Calculated properties

According to DFT-r2SCAN, the Ce-Ir-In compound Ce2IrIn8 (P4/mmm, no. 123) has an interband ε2 (3 eV) of 12 and an interband ε2 (5 eV) of 8.3. According to DFT-r2SCAN, Zr2CO (R-3m) has an interband ε2 (3 eV) of 4.3 and an interband ε2 (5 eV) of 5.5. At the DFT-r2SCAN level, the Sc-Ir compound Sc2Ir (Pnma, no. 62) shows an interband ε2 (0.5 eV) of 51, an interband ε2 (0.75 eV) of 35, an interband ε2 (1 eV) of 27, an interband ε2 (1.25 eV) of 21, an interband ε2 (1.5 eV) of 24 and an interband ε2 (2 eV) of 17. At the DFT-r2SCAN level, Sr3InAlSi2 (strontium indium aluminum silicide) (Imm2, no. 44) shows an interband ε2 (0.5 eV) of 6.0, an interband ε2 (0.75 eV) of 7.3, an interband ε2 (1 eV) of 11, an interband ε2 (1.25 eV) of 9.3, an interband ε2 (1.5 eV) of 8.2 and an interband ε2 (2 eV) of 12. At the r2SCAN+rVV10 level, BiGeTe3 (P2_1/m, no. 11) shows an interband ε2 (0.5 eV) of 47, an interband ε2 (0.75 eV) of 21, an interband ε2 (1 eV) of 15, an interband ε2 (1.25 eV) of 9.8, an interband ε2 (1.5 eV) of 7.0 and an interband ε2 (2 eV) of 23. At the DFT-r2SCAN level, the Ba-Pd-Ag compound BaPd2Ag10 (Fmmm, no. 69) shows an interband ε2 (3 eV) of 5.9 and an interband ε2 (5 eV) of 4.0. At the DFT-r2SCAN level, the Sr-Ir-In compound Sr2IrIn8 (P4/mmm, no. 123) shows an interband ε2 (0.5 eV) of 84, an interband ε2 (0.75 eV) of 71, an interband ε2 (1 eV) of 57, an interband ε2 (1.25 eV) of 42, an interband ε2 (1.5 eV) of 36 and an interband ε2 (2 eV) of 22. At the DFT-r2SCAN level, Sr2CuZn3Sn4 (P-4m2) shows an interband ε2 (3 eV) of 18 and an interband ε2 (5 eV) of 5.7. According to DFT-r2SCAN, ThNiSiH (P3m1, no. 156) has an interband ε2 (3 eV) of 15 and an interband ε2 (5 eV) of 7.7. At the DFT-r2SCAN level, VMnRuSi (F-43m) shows an interband ε2 (0.5 eV) of 0.36, an interband ε2 (0.75 eV) of 0.75, an interband ε2 (1 eV) of 1.7, an interband ε2 (1.25 eV) of 5.7, an interband ε2 (1.5 eV) of 23 and an interband ε2 (2 eV) of 48. According to DFT-r2SCAN, the Rh-Ir-Al compound Rh5IrAl6 (Cmmm, no. 65) has an interband ε2 (3 eV) of 12 and an interband ε2 (5 eV) of 5.3. At the DFT-r2SCAN level, the Sc-W-Mn compound ScWMn4 (F-43m, no. 216) shows an interband ε2 (0.5 eV) of 63, an interband ε2 (0.75 eV) of 45, an interband ε2 (1 eV) of 40, an interband ε2 (1.25 eV) of 33, an interband ε2 (1.5 eV) of 31 and an interband ε2 (2 eV) of 26.